Nb11B2N5 (space group Pmn2_1), (120) surface plane by GGA-PBEsol → E_vac − EF 3.76 eV